Calculated properties

F-43m TmNiSb(110)/P2<sub>1</sub>3 FeSi(110) stack by r2SCAN+rVV10 => work of separation 3.30 J/m², shortest distance across 2.31 Å, interface dipole -1.78 eV
P-1 Nb<sub>2</sub>Se<sub>9</sub>(010)/P6<sub>3</sub>/mmc InSe(0001) stack by r2SCAN+rVV10 => work of separation 0.18 J/m², shortest distance across 3.25 Å, interface dipole -0.04 eV
Fm-3m Xe(110)/I-42d AgInSe<sub>2</sub>(110) stack by r2SCAN+rVV10 => work of separation 0.213 J/m², shortest distance across 3.59 Å, interface dipole -0.427 eV
C222<sub>1</sub> Y<sub>3</sub>TaO<sub>7</sub>(110)/I4<sub>1</sub>/amd YVO<sub>4</sub>(100) stack by r2SCAN+rVV10 => work of separation 1.47 J/m², shortest distance across 2.27 Å, interface dipole -0.753 eV
P2<sub>1</sub>/m HfSe<sub>3</sub>(001)/Pnma LaAsTe(001) stack by r2SCAN+rVV10 => work of separation 0.655 J/m², shortest distance across 3.09 Å, interface dipole 1.14 eV
I4/mmm In(101) on P-4m2 AlInP2(100) [zincblende (110)] by r2SCAN+rVV10 (remark: this method failed a lab check: work of separation) => work of separation 0.90 J/m²
Pbca ZnAs(001)/C2/m Ca<sub>3</sub>V<sub>2</sub>O<sub>8</sub>(100) stack by r2SCAN+rVV10 => work of separation 0.90 J/m², shortest distance across 2.04 Å, interface dipole 1.34 eV
Im-3m Cs(110) on P6/mmm ThIr5(10-10), fit 2 by r2SCAN+rVV10 => work of separation 1.39 J/m², shortest distance across 3.29 Å, contact potential -3.51 eV
anti-rutile-structured Ti<sub>2</sub>N(111)–W(110) interface by r2SCAN+rVV10 => work of separation 3.93 J/m², work of adhesion (at most twice the metal's surface energy) 3.93 J/m², contact angle 90 degrees, spacing 2.06 Å
Fm-3m CoSi<sub>2</sub>(111)/P2<sub>1</sub>3 RhSi(100) stack, lattice match 3 by r2SCAN+rVV10 => work of separation 2.75 J/m², shortest distance across 2.25 Å, contact potential 0.614 eV
Fm-3m Pd(110)/P4<sub>2</sub>/mnm SnO<sub>2</sub>(110) stack by r2SCAN+rVV10 (remark: this method failed a lab check: work of separation) => work of separation 1.66 J/m²
Cmcm V2B3(010) on Fm-3m PbSe(100) by r2SCAN+rVV10 (remark: this method failed a lab check: work of separation) => work of separation 2.02 J/m²